DFT results

Q: What does r2SCAN give for CaMnAl4 in Pmma, #51?
A: The formation energy relative to the convex hull is 71 meV atom⁻¹, the cohesive energy (E_coh) is 3.52 eV atom⁻¹, the density of states at the Fermi energy is 0.39 per eV per atom, the bare Sommerfeld coefficient is 5.52 mJ/(mol K²) and the ρ_calc is 3.07 g cm⁻³.

Q: What does r²SCAN+rVV10 give for Sn5AsTe4 in I4, #79?
A: The formation energy relative to the convex hull is 26 meV atom⁻¹, the cohesive energy (E_coh) is 3.26 eV atom⁻¹, the density of states at the Fermi energy is 0.35 per eV per atom, the bare Sommerfeld coefficient is 8.3 mJ/(mol K²), the ρ_calc is 6.54 g cm⁻³ and the formation energy per atom including spin-orbit coupling is -0.210 eV atom⁻¹.

Q: What does r2SCAN give for Sc6NiZn5 in Cmmm, #65?
A: The formation energy relative to the convex hull is 6 meV atom⁻¹, the cohesive energy (E_coh) is 3.43 eV atom⁻¹, the density of states at the Fermi energy is 0.64 per eV per atom, the bare Sommerfeld coefficient is 18.0 mJ/(mol K²) and the ρ_calc is 5.05 g cm⁻³.

Experimentally, MgTiO3 (geikelite, R-3) has a standard entropy of 74.6 J/(mol K) (298.15 K).
Q: What does r2SCAN give for MgTiO3 in P-1, #2?
A: The lattice vibrational entropy at 50 K is 4.0 J/(mol K), the lattice vibrational entropy at 100 K is 16.5 J/(mol K), the lattice vibrational entropy at 200 K is 49.5 J/(mol K), the lattice vibrational entropy at 298 K is 81.0 J/(mol K), the lattice vibrational entropy at 600 K is 153.0 J/(mol K) and the lattice vibrational entropy at 1000 K is 213.0 J/(mol K).

Task: estimate the PBEsol+DMFT result for Ti2AgAl3 in Cmmm, #65.
Answer: Sommerfeld constant 9.888 mJ/(mol K²)

Q: What does PBEsol+DMFT give for ScNbGe in P4/nmm, #129?
A: The Sommerfeld constant is 10.260 mJ/(mol K²).

Q: What does r2SCAN give for half-Heusler MgPtSb?
A: The linear CTE α_avg (300 K) is 11.35 ppm/°C, the Gruneisen gamma at 300 K is 1.891, the constant-pressure heat capacity (Cp) at 300 K is 73.14 J/(mol K) and the entropy at 298.15 K is 108.27 J/(mol K).

Task: estimate the r²SCAN+rVV10, harmonic result for PbPtTe in P213, #198.
Answer: highest lattice vibrational frequency from the r2SCAN meta-GGA 166 cm⁻¹, r2SCAN vibrational entropy at 298 K 128.1 J/(mol K), frequency of the most unstable phonon mode from r2SCAN (negative, or 0 if all modes are stable) 0 cm⁻¹, RMS displacement of Te along one axis at 0 K (r2SCAN) 0.0341 Å, r2SCAN Te-projected mean phonon frequency ⟨ω⟩ 132 cm⁻¹ and r²SCAN average force constant of tellurium 141 N/m

Q: What does r2SCAN give for HfCo2Cu in P4/mmm, #123?
A: The formation energy relative to the convex hull is 159 meV atom⁻¹, the cohesive energy (E_coh) is 5.01 eV atom⁻¹, the density of states at the Fermi energy is 0.39 per eV per atom, the bare Sommerfeld coefficient is 3.72 mJ/(mol K²), the ρ_calc is 11.65 g cm⁻³ and the formation energy per atom including spin-orbit coupling is -0.094 eV atom⁻¹.

Task: estimate the r2SCAN result for EuPtGe3 in I4mm.
Answer: Cv (T = 50 K) 52.0 J/(mol K), Cv (T = 100 K) 92.0 J/(mol K), Cv (T = 200 K) 114.5 J/(mol K), Cv (T = 298 K) 120.0 J/(mol K), Cv (T = 600 K) 123.5 J/(mol K) and Cv (T = 1000 K) 124.5 J/(mol K)

Q: What does PBEsol+DMFT give for Ti2Fe2RhPdAl2 in P-4m2, #115?
A: The Sommerfeld constant is 14.464 mJ/(mol K²).

Task: estimate the r²SCAN+rVV10 result for Mg4MnTe4Se in I-4, #82.
Answer: Cv (T = 50 K) 92 J/(mol K), Cv (T = 100 K) 161 J/(mol K), Cv (T = 200 K) 218 J/(mol K), Cv (T = 298 K) 234 J/(mol K), Cv (T = 600 K) 245 J/(mol K) and Cv (T = 1000 K) 248 J/(mol K)

Task: estimate the r2SCAN result for Y2Pd3ZnGa4 in P-4m2, #115.
Answer: formation energy relative to the convex hull 47 meV atom⁻¹, cohesive energy (E_coh) 4.09 eV atom⁻¹, density of states at the Fermi energy 0.55 per eV per atom, bare Sommerfeld coefficient 12.9 mJ/(mol K²) and ρ_calc 7.64 g cm⁻³

Task: estimate the r2SCAN result for HfV6Sn6 in P6/mmm, #191.
Answer: formation energy relative to the convex hull 0.0 meV atom⁻¹, cohesive energy (E_coh) 4.35 eV atom⁻¹, density of states at the Fermi energy 0.41 per eV per atom, bare Sommerfeld coefficient 12.5 mJ/(mol K²), ρ_calc 8.41 g cm⁻³ and formation energy per atom including spin-orbit coupling -0.201 eV atom⁻¹

Q: What does r2SCAN give for Na3WO4Cl in P4/nmm?
A: The Cv (T = 50 K) is 47.7 J/(mol K), the Cv (T = 100 K) is 108.9 J/(mol K), the Cv (T = 200 K) is 162.0 J/(mol K), the Cv (T = 298 K) is 184.5 J/(mol K), the Cv (T = 600 K) is 210.6 J/(mol K) and the Cv (T = 1000 K) is 218.7 J/(mol K).

Task: estimate the r²SCAN+U result for Yb2NiIrO6 in C2/m, #12.
Answer: formation energy relative to the convex hull 117 meV atom⁻¹, density of states at the Fermi energy 0.54 per eV per atom, bare Sommerfeld coefficient 12.8 mJ/(mol K²), ρ_calc 10.11 g cm⁻³ and formation energy per atom including spin-orbit coupling -2.269 eV atom⁻¹